* Mg (0001) contact to 1L Sb$_{2}$Te$_{3}$: r2SCAN+rVV10 with HSE06 band edges (remark: this method failed a lab check: a barrier's change between two contacts, against spectra) electron barrier -0.417 eV, hole barrier 1.15 eV
* Hf$_{4}$SnC$_{2}$P (P$\bar{6}$m2): r²SCAN plasma frequency 3.30 eV, rms Fermi velocity 5.60 ×10⁵ m/s, resistivity times mean free path 26.4 ×10⁻¹⁶ Ω m², lowest plasma frequency 1.80 eV, highest plasma frequency 3.83 eV, resistivity times mean free path along best axis 20.3 ×10⁻¹⁶ Ω m²
* crystalline TaVC2 on amorphous HfO2: r²SCAN (remark: a learned potential made the glass; this method failed its lab check) effective work function 4.306 eV
* BaCa4Te5 (C2/m): HSE06+SOC undoped Seebeck coefficient (900 K) -257 μV/K
* Y$_{2}$GeS$_{5}$ (P2$_{1}$/c): r²SCAN elastic constant (C11) 98.3 GPa, elastic constant (C12) 67.6 GPa, elastic constant (C13) 48.1 GPa, elastic constant (C22) 106 GPa, elastic constant (C23) 28.8 GPa, elastic constant (C33) 108 GPa
* NaAgCdSeS (P3m1), uniaxial [1$\bar{1}$00] strain of +1.5%: r²SCAN (remark: doubtful: the gap is so narrow that the bands may be crossed or inverted) calculated smallest direct gap 0.121 eV
* ordered NaRbS$_{0.5}$Se$_{0.5}$ (P4mm): PET-OMat-S (machine-learned potential) lowest optical phonon at the zone centre (negative if imaginary) -91.63 cm⁻¹
* MnIr$_{2}$Ga$_{4}$ (R$\bar{3}$m): r²SCAN nearest neighbours (Ir–Ga) 2.49 Å, nearest neighbours (Mn–Ga) 2.69 Å
* EuBi$_{2}$S$_{4}$ (Pnma): r²SCAN electrons per atom (filled shells, Eu 5d) 1.4, electrons per atom (filled shells, Eu 4f) 6.9, band centre from the valence band top (filled shells, Eu 4f) -0.11 eV, electrons per atom (filled shells, Bi 6s) 1.9, band centre from the valence band top (filled shells, Bi 6s) -11.46 eV, electrons per atom (filled shells, Bi 6p) 2.1
* Y3Cu4Ge2Si2 (Immm): r²SCAN states at the Fermi level per eV per atom of its element (Y 4d) 0.29, states at the Fermi level per eV per atom of its element (Cu 3d) 0.080, states at the Fermi level per eV per atom of its element (Ge 4s) 0.004, states at the Fermi level per eV per atom of its element (Ge 4p) 0.087, states at the Fermi level per eV per atom of its element (Si 3p) 0.23
* ScSI (Pmmn), temperature: 300: Boltzmann equation in r2SCAN+rVV10 mean lattice thermal conductivity at 300 K by the Boltzmann equation in r2SCAN 4.21 W/(m K), lattice thermal conductivity in its worst direction at 300 K by the Boltzmann equation in r2SCAN 0.69 W/(m K), ratio of the lattice thermal conductivity in r2SCAN with dispersion forces at 300 K in the best direction to that in the worst 9.9, mean width of the phonons, as a share of their frequency, in r2SCAN with dispersion forces at 300 K 1.9 %, share of the lattice thermal conductivity that is tunnelling between modes at 300 K by the Boltzmann equation in r2SCAN 3.00 %
* podlesnoite (BaCa$_{2}$(CO$_{3}$)$_{2}$F$_{2}$), S$_{\mathrm{F}}$: r2SCAN with HSE06 band edges transition level above valence band (0/-1) 3.08 eV, transition level below conduction band (0/-1) 3.70 eV